Simulation summary

| Crystal | Space group | Functional | Result |
|---|---|---|---|
| potassium strontium iridium hydride (KSrIrH₆) | F4̄3m, No. 216 | r²SCAN | enthalpy of formation -0.64 eV/atom |
| Co₃Sb₄O₆F₆ | I4̄3m, No. 217 | r²SCAN | maximum atomic magnetic moment μ_max 2.57 μ_B; spontaneous magnetization 0.00 T; ferromagnetic stabilization energy relative to the lowest competing magnetic order -62 meV per magnetic atom |